Computed values

BaTl2 [#194] by vdW-DF-C09 => volume of the conventional unit cell 199.2 Å³, number of atoms in the cell 6, volume per atom 33.21 Å³
ScOBr (scandium oxide bromide) [#59] by rVV10 => volume of the conventional unit cell 123.0 Å³, number of formula units Z 2
ordered La3As1.5P0.5 [#8] by GGA-PBEsol => volume of the conventional unit cell 640.1 Å³, number of atoms in the cell 20
Zn2Cd4SeTe5 [P3m1] by HSE => volume of the conventional unit cell (12 atoms) 385.2 Å³
YCoIn5 [#123] by vdW-DF-C09 => volume of the conventional unit cell 151.7 Å³, number of formula units Z 1
TaV2C2 [#71] by r²SCAN+SOC => volume of the conventional unit cell (10 atoms) 113.6 Å³
Sc5AlGaN7 [R3m] by GGA-PBEsol => volume of the conventional unit cell (hexagonal axes, Z = 3) 442.5 Å³
YScAl2O6 [C2/c] by r²SCAN => volume of the conventional unit cell (40 atoms) 467.2 Å³
Pb7SiC4 [#156] by rVV10 => volume of the conventional unit cell 304.7 Å³, number of formula units Z 1
BaSr3Pd [#221] by r²SCAN => volume of the conventional unit cell (5 atoms) 233.1 Å³
ZrTaNb2N4 [#166] by GGA-PBEsol => volume of the conventional unit cell (hexagonal axes) 259.2 Å³, number of formula units Z 3
SrAg2O2 [P-3m1] by HSE => volume of the conventional unit cell 80.04 Å³, number of atoms in the cell 5, volume per atom 16.01 Å³